{"compound": "Co3Al", "space_group": "Fm-3m, No. 225", "method": "r2SCAN meta-GGA", "conventional cell volume (16 atoms) [Å³]": 180.9}
{"compound": "InTeI", "space_group": "P3m1, No. 156", "method": "r2SCAN+rVV10", "conventional cell volume [Å³]": 118.9, "number of formula units Z": 1}
{"compound": "Pt2CuAl5", "space_group": "Pm, No. 6", "method": "rSCAN", "conventional cell volume [Å³]": 117.3, "number of formula units Z": 1}
{"compound": "CaRuSn", "space_group": "P4/nmm, No. 129", "method": "PET-OMat-S (machine-learned potential)", "conventional cell volume [Å³]": 145.5, "number of atoms in the cell": 6, "volume per atom [Å³]": 24.25}
{"compound": "Mn3N", "space_group": "P6322, No. 182", "method": "r2SCAN meta-GGA", "conventional cell volume (Z = 2) [Å³]": 94.48, "volume per atom [Å³]": 11.81}
{"compound": "NaHgCl2", "space_group": "P4/mmm", "method": "PET-OMat-S (machine-learned potential)", "conventional cell volume [Å³]": 103.9, "number of atoms in the cell": 4, "volume per atom [Å³]": 25.97}
{"compound": "Mg8ZnN6", "space_group": "P63/mcm, No. 193", "method": "r2SCAN meta-GGA", "conventional cell volume (30 atoms) [Å³]": 372.0}
{"compound": "Ti3RuOs2", "space_group": "P-3m1", "method": "DFT-LDA", "conventional cell volume [Å³]": 83.77, "number of atoms in the cell": 6, "volume per atom [Å³]": 13.96}